Calculated properties

- VCrB4 [P6/mmm]: DFT (r2SCAN) magnetic moment 0.0 μB per atom
- C10H7BrClNO [P-1]: r2SCAN+rVV10 electron effective mass m_n* (density of states) 6.6 mₑ, effective DOS N_c (T = 300 K) 4.3e+20 cm^-3, ΔE to next CB 0.03 eV, hole mass 15 mₑ, valence band DOS mass 9.2 mₑ, effective valence band density of states (300 K) 7e+20 cm^-3
- Tl2AgMoCl6 [R-3m]: r2SCAN+U+rVV10 hull distance 10 meV atom⁻¹, density 5.13 g/cm3, SOC-corrected formation energy -1.079 eV per atom
- CrB-type YSi [Cmcm]: DFT (r2SCAN) yttrium 4d density of states at the Fermi energy per eV per yttrium atom 0.73, silicon 3p density of states at the Fermi energy per eV per silicon atom 0.15
- NiRhPd [I4mm]: DFT (r2SCAN) cell volume per atom 13 Å3/atom
- LaRuSi2 [Cmcm]: DFT (r2SCAN) formation energy -0.9 eV per atom
- IrOCl3 [P42/mnm]: r2SCAN+rVV10 total DOS at the Fermi energy calculated with SOC 0.80 per eV per atom, cohesive energy with SOC 3.37 eV per atom
- CaRh3GaGe [P-6m2]: DFT (r2SCAN) dip position in the reflection spectrum 650 nm, reflectivity at the dip 64 %
- calcium ferrite [Cmcm]: r2SCAN+U K/μ 1.97, P-wave velocity V_P 7.92 km/s, transverse acoustic velocity 4.36 km/s, average sound velocity 4.86 km/s, θ_Debye 656 K, minimum lattice thermal conductivity 1.9 W/m-K
- WMo3Se2S6 [P3m1]: r2SCAN+rVV10 5d-projected electron count per W site in the occupied bands 4.9, 4d-projected electron count per Mo site in the occupied bands 5.2, normalized first moment of the occupied Mo 4d projected density of states about the VBM -3.48 eV, 4p-projected electron count per Se site in the occupied bands 4.2, normalized first moment of the occupied Se 4p projected density of states about the VBM -3.38 eV, 3p-projected electron count per S site in the occupied bands 4.3
- BaSc2FeO6 [R-3]: MVS average DOS within approximately ±0.2 eV of the Fermi level 0.440 states/eV per atom, spin polarization around the Fermi energy 100 %, largest local magnetic moment (spin contribution) 3.496 μB
- C16H8Br4I3S12 [P-1]: r2SCAN+rVV10 Im ε_inter at ħω = 3 eV 2.5, Im ε_inter at ħω = 5 eV 2.7